| Crystal | Space group | Theory | Result |
|---|---|---|---|
| lithium barium iodide Li2Ba3I8 | No. 12 | r2SCAN+rVV10 | energy above hull 98 meV/atom; cohesive energy 3.43 eV/atom; density 4.06 g/cm³; formation energy with spin-orbit coupling -1.757 eV/atom |
| silver tungsten selenide Ag2WSe4 | No. 121 | HSE06 hybrid DFT | calculated least direct gap 2.01 eV |
| Mn-Pd compound MnPd7 | No. 65 | r2SCAN meta-GGA | states at the Fermi level 0.88 per eV per atom |
| Sr2Pd6GeBi | C2/m | r2SCAN meta-GGA | interband ε2 (0.5 eV) 63; interband ε2 (0.75 eV) 30; interband ε2 (1 eV) 21; interband ε2 (1.25 eV) 19; interband ε2 (1.5 eV) 20; interband ε2 (2 eV) 16 |